Calculated properties

Q: What does DFT-r2SCAN give for Ca3EuPt2Si6 (#191)?
A: The ρλ figure of merit along the worst transport axis is 42.1 ×10⁻¹⁶ Ω m².

Task: estimate the DFT-r2SCAN result for FePd2Pt (P4/mmm).
Answer: avg. Bader vol. (Fe) 10.7 Å^3, avg. Bader vol. (Pd) 15.2 Å^3 and avg. Bader vol. (Pt) 16.7 Å^3

Task: estimate the DFT-r2SCAN result for the (20-21) surface of GdAl3 (P63/mmc).
Answer: workfunction 4.0 eV

Task: estimate the DFT-r2SCAN result for SrZr6O2F22 (#186).
Answer: atomic volume 12 A^3/atom

Task: estimate the DFT-r2SCAN result for Ba2PaAmO6 (#166).
Answer: E_hull 29 meV atom⁻¹, cohesive energy per atom 6.37 eV per atom, density ρ 7.85 g/cc and formation energy with SOC -3.423 eV per atom

Q: What does DFT-PBEsol give for substitutional scandium on the yttrium site in Mg2YAu (#216) (substituted fraction x = 1/8)?
A: The substitution energy E_sub is 0.1 eV.

Q: What does r2SCAN+rVV10 give for K4BaP2S8 (#72)?
A: The E_hull is 0.0 meV atom⁻¹, the cohesive energy per atom is 3.81 eV per atom and the density ρ is 2.56 g/cc.

Task: estimate the r2SCAN+U result for UMoO5 (C2/c).
Answer: U magnetic moment 0.20 μB and Mo magnetic moment 1.02 μB

Task: estimate the DFT-r2SCAN result for TiCu9 (#12).
Answer: density of states at the Fermi level 0.43 per eV per atom

Q: What does PET-OMat-S (machine-learned potential) give for V2NAs (P63/mmc)?
A: The elastic constant C44 is 124.7 GPa, the polycrystalline Poisson's ratio ν (Hill average) is 0.331, the longitudinal acoustic velocity (polycrystalline average) is 6.774 km s⁻¹, the S-wave velocity of the polycrystalline material is 3.406 km s⁻¹ and the Debye temperature (elastic) is 498.9 K.

Task: estimate the r2SCAN+rVV10 result for ordered CsI0.5Br0.5 (#166).
Answer: NN Cs–Br separation 3.63 Å and NN Cs–I separation 3.81 Å

Q: What does DFT-r2SCAN give for Ca2Zn2As3 (#12) (T/K = 300)?
A: The force from third-order IFCs as % of that from second-order IFCs at classical thermal displacements is 22, the percent 4-phonon contribution to τ⁻¹ of heat-carrying phonons is 7 and the 100 × κC/(κP + κC) is 11.

Task: estimate the r2SCAN + spin-orbit coupling result for electrons in MgHg3Se4 (P-43m) (remark: The undoped crystal's own electrons and holes change the coefficient by 10 μV/K or more up to 10¹⁸ per cm³ at 600 K and up to 10¹⁹ at 900 K, and the second set's often at heavier doping and lower temperature too. Those values hang on the gap, and on giving electrons and holes the same relaxation time. r2SCAN usually makes a gap too narrow. HSE06 gives these bands a gap of 0.65 eV).
Answer: thermopower S with 1e+18 carriers/cm³ at 600 K -165 μV/K and thermopower S with 1e+19 carriers/cm³ at 600 K -89 μV/K

Task: estimate the r2SCAN with HSE06 band edges result for the beryllium vacancy in SrBe2N2 (#140) (at the chemical potential limit most favorable to the defect).
Answer: midgap formation energy 3.21 eV

Task: estimate the r2SCAN+rVV10 with HSE06 band edges result for interstitial Ba in Ba2MgBi2 (Cmc21) (in the growth that favours it most) (remark: further charges may be stable).
Answer: midgap formation energy 0.92 eV

Q: What does PET-OMat-S (machine-learned potential) give for TiIr2In (#123)?
A: The ΔEf is -0.5 eV per atom.

Q: What does DFT-PBEsol give for Nb2CoCuAl4 (#166)?
A: The atomic volume is 14 A^3/atom.

Q: What does DFT-r2SCAN give for Y5Ag4Au (#123)?
A: The density of states at the Fermi level is 0.55 per eV per atom.

Task: estimate the r2SCAN+rVV10 shifted to the HSE06 gap result for Tl4PuCl7 (C2/m).
Answer: photon energy at which the direct absorption coefficient reaches 1 μm⁻¹ 5.32 eV, calculated energy difference ΔE (absorption onset minus band gap) 1.68 eV, photon energy at which the direct absorption coefficient reaches 10 μm⁻¹ 5.99 eV, direct optical absorption coefficient α at λ = 589 nm 0.00 per μm and ideal solar conversion efficiency of a 0.5 micron thick PV cell without phonon-assisted absorption 0.0 %

Q: What does MACE-MPA-0 (machine-learned potential) give for LaNiCuGa (R3m) (+1.5% uniaxial strain along [1-100])?
A: The elastic strain energy is 1.184 meV atom⁻¹ and the uniaxial stress (tension positive) is 1.307 GPa.

Task: estimate the DFT-r2SCAN result for NiGa5 (#140).
Answer: width of the hyperbolic region 0.00 eV and average interband ε₂ between 800 and 2500 nm 61

Task: estimate the DFT-r2SCAN result for KDyMo2O8 (#60) (remark: 4f levels left out).
Answer: E_hull 0.0 meV atom⁻¹ and density ρ 4.67 g/cc

Task: estimate the DFT-PBEsol result for LiC2S2 (C2/m) (remark: doubtful).
Answer: static k value 10

Task: estimate the DFT-r2SCAN result for Ba2CuAu (#194) (uniaxial strain ε = -1.5% along [1-100]).
Answer: atomic volume 38 A^3/atom

Q: What does DFT-r2SCAN give for KNaBa2Br6 (#146) ((0001) in-plane biaxial strain of +0.75%)?
A: The atomic volume is 40 A^3/atom.

Q: What does r2SCAN0 give for spinel Lu2MgS4?
A: The calculated minimum direct band gap is 3.89 eV, the calculated electronic band gap Eg with SOC included is 3.83 eV, the density ρ is 5.08 g/cc and the energy above the convex hull of competing phases is -15 meV atom⁻¹.

Task: estimate the r2SCAN+rVV10 result for a (100)-oriented HfFe4Ge2 surface (#136) (t_film = 6.9 Å).
Answer: workfunction 4.6 eV

Q: What does r2SCAN+rVV10 shifted to the HSE06 gap give for C8H20NiO8 (P-1)?
A: The refractive index at 589 nm for light polarized at 53° to b is 1.51, the n (λ = 589 nm, E at 38° to c) is 1.57 and the refractive index at 589 nm for light polarized at 43° to b is 1.61.

Task: estimate the DFT-r2SCAN result for ScAg2Zn (#225).
Answer: bulk modulus K 98 GPa

Task: estimate the DFT-r2SCAN result for CsAlO(TeO3) (#36).
Answer: atomic volume 19 A^3/atom

Task: estimate the r2SCAN+rVV10 result for Al(100) deposited on AgScSe2(10-12).
Answer: shortest film–substrate distance 2.58 Å and interface dipole potential step ΔV -0.245 eV

Q: What does GW (G₀W₀@r2SCAN) give for ZnBe2Te3 (Cc)?
A: The calculated minimum direct band gap is 3.55 eV, the quasiparticle weight at the valence band maximum is 0.80, the QP renormalization factor Z_CBM is 0.81, the calculated electronic band gap Eg with SOC included is 2.93 eV and the calculated minimum direct band gap with spin-orbit coupling is 3.37 eV.